CsLiSO4 [Pnma], mobile holes (h⁺) / r2SCAN+SOC / highest power factor over relaxation time (300 K): 10 ×10¹⁰ W/(m K² s) / highest power factor over relaxation time (600 K): 13 ×10¹⁰ W/(m K² s)
La2TeS2 [P-3m1], mobile holes (h⁺) / r2SCAN+SOC / highest power factor over relaxation time (300 K): 7.3 ×10¹⁰ W/(m K² s) / highest power factor over relaxation time (600 K): 22 ×10¹⁰ W/(m K² s) / highest power factor over relaxation time (900 K): 38 ×10¹⁰ W/(m K² s)
La2Zr2O7 [C2/m], mobile holes (h⁺) / r2SCAN+SOC / highest power factor over relaxation time (300 K): 17 ×10¹⁰ W/(m K² s) / highest power factor over relaxation time (600 K): 23 ×10¹⁰ W/(m K² s) / highest power factor over relaxation time (900 K): 25 ×10¹⁰ W/(m K² s)
MgMo3S4 [P-1], electrons / r2SCAN+SOC (remark: The undoped crystal's own electrons and holes change the coefficient by 10 μV/K or more up to 10¹⁸ per cm³ at 900 K, and the second set's often at heavier doping and lower temperature too. Those values hang on the gap, and on giving electrons and holes the same relaxation time. r2SCAN usually makes a gap too narrow. HSE06 gives these bands a gap of 1.89 eV) / highest power factor over relaxation time (300 K): 19 ×10¹⁰ W/(m K² s) / highest power factor over relaxation time (600 K): 28 ×10¹⁰ W/(m K² s) / highest power factor over relaxation time (900 K): 31 ×10¹⁰ W/(m K² s)
LaYO2 [R-3m], n-type carriers / HSE06+SOC / highest power factor over relaxation time (300 K): 14 ×10¹⁰ W/(m K² s) / highest power factor over relaxation time (600 K): 32 ×10¹⁰ W/(m K² s) / highest power factor over relaxation time (900 K): 35 ×10¹⁰ W/(m K² s)
CaP2N4 [Cc], n-type carriers / r2SCAN+SOC / highest power factor over relaxation time (300 K): 16 ×10¹⁰ W/(m K² s) / highest power factor over relaxation time (600 K): 38 ×10¹⁰ W/(m K² s) / highest power factor over relaxation time (900 K): 52 ×10¹⁰ W/(m K² s)
Be3N2 [Ia-3], electrons / HSE06+SOC / highest power factor over relaxation time (300 K): 5.2 ×10¹⁰ W/(m K² s) / highest power factor over relaxation time (600 K): 17 ×10¹⁰ W/(m K² s) / highest power factor over relaxation time (900 K): 35 ×10¹⁰ W/(m K² s)
SrCaZnAs2 [Cmc21], mobile holes (h⁺) / r2SCAN+SOC (remark: The undoped crystal's own electrons and holes change the coefficient by 10 μV/K or more up to 10¹⁸ per cm³ at 900 K, and the second set's often at heavier doping and lower temperature too. Those values hang on the gap, and on giving electrons and holes the same relaxation time. r2SCAN usually makes a gap too narrow. HSE06 gives these bands a gap of 1.24 eV) / highest power factor over relaxation time (with a coefficient of at least 100 microvolt per K, 300 K): 4.4 ×10¹⁰ W/(m K² s) / highest power factor over relaxation time (with a coefficient of at least 100 microvolt per K, 600 K): 15 ×10¹⁰ W/(m K² s)